DFT results

1. triclinic HfZrO4(001)/Nb(100): r²SCAN+rVV10 (remark: an idealized interface; this method failed its lab check) ion-clamped inverse interfacial capacitance Ci⁻¹ -2.4 m²/F, frozen-ion interfacial contribution to the equivalent oxide thickness -0.8 Å